Simulation summary

BaHfSi3O9 (space group P-6c2) / MACE-MPA-0 (machine-learned potential) / unit cell volume: 410.8 Å³ / number of atoms in the cell: 28
CuGePS (space group R3m) / HISS / cell volume (hexagonal axes, Z = 3): 223.7 Å³ / volume per atom: 18.64 Å³
Cr3MnSn2 (space group P4mm) / DFT (PBEsol) / conventional cell volume (6 atoms): 82.77 Å³
V5Hg3B (space group P63/mcm) / DFT (PBE) / unit-cell volume: 279.7 Å³ / number of atoms in the cell: 18
V2MnRu2Ir (space group I4/mmm) / DFT (PBEsol) (remark: not the ground state) / unit cell volume: 319.2 Å³ / number of atoms in the cell: 24
Sr2PdZnN (space group P4/mmm) / MS-B86bl / unit cell volume (5 atoms): 111.1 Å³
La4Pd7Au (space group P-1) / DFT (r2SCAN) / cell volume V (12 atoms): 260.4 Å³ / volume per atom: 21.70 Å³
Ru4GeSi3 (space group R3) / PET-OMat-S (machine-learned potential) / unit cell volume (hexagonal axes): 326.7 Å³ / number of formula units Z: 3
Mg2Zn5O7 (space group R3m) / vdW-DF-cx / unit cell volume (hexagonal axes, 42 atoms): 505.5 Å³
La8Cr3TiRu4O24 (space group P-1) / DFT (r2SCAN) / cell volume V (40 atoms): 489.6 Å³ / volume per atom: 12.24 Å³
ZnGeN2 (space group R3m) / PET-MAD-S 1.6 (machine-learned potential) / unit-cell volume (hexagonal axes): 138.2 Å³ / number of atoms in the cell: 12
WTaO4 (space group P-421m) / DFT (r2SCAN) / cell volume V (12 atoms): 137.4 Å³